Computed values

Within DFT-r2SCAN, orthorhombic In2Cs2As2O7 (No. 44) is found to have an electron effective mass of 1.20 m0.

trigonal CrTl2NaCl6(11-20) (No. 164) (6.9 Å thick layer) was studied in DFT-r2SCAN, where its surface electron affinity χ equals 4.3 eV.

Within DFT-HSE06, a substitutional In impurity at the Ga site (site 8 of 8) in triclinic Ga2AsSb (No. 1) (substituted fraction x = 1/16) is found to have a theoretical maximum gap around the Fermi energy of 0.625 eV and a theoretical gap between the highest occupied and lowest unoccupied levels of 0.625 eV. In the lab, undoped GaAs0.5Sb0.5 (alloy, F-43m) shows a band gap of 0.81 eV.

tetragonal Be3Co4V (No. 123) was studied in DFT-r2SCAN, where its bulk modulus K equals 229 GPa.

Within Boltzmann equation in the hybrid HSE06, monoclinic rubidium disilicate (No. 15) (temperature: 300) is found to have an orientation-averaged phonon thermal conductivity at 300 K calculated with the HSE06 hybrid functional of 0.49 W/m·K, a HSE06 Boltzmann-transport lattice thermal conductivity κ_l along the poorest-conducting direction at 300 K of 0.42 W/m·K, an anisotropy factor κ_lat(max)/κ_lat(min) at T = 300 K from the BTE with the HSE06 hybrid functional of 1.30, a mean frequency-normalised phonon linewidth at 300 K from HSE06 Boltzmann transport of 4.93 % and a κ_C/(κ_P + κ_C) at 300 K (phonon BTE, HSE06) of 51.04 %.

Cu2In2S3O (Cm) was studied in DFT-HSE06, where its highest Gamma-point phonon wavenumber of the calculated cell equals 513.2 cm^-1 and its mixing energy relative to CuInO2 and CuInS2 in the R-3m structure equals 88.20 meV per atom.

tetragonal SnBe2SiSb4 (No. 82) was studied in DFT-r2SCAN, where its LTC in the direction of easiest heat flow at 300 K from the phonon Boltzmann equation at the r2SCAN level equals 27.14 W/m·K.

Within DFT-r2SCAN, Hf2As (Pnnm) is found to have a shortest Hf–As distance of 2.67 Å.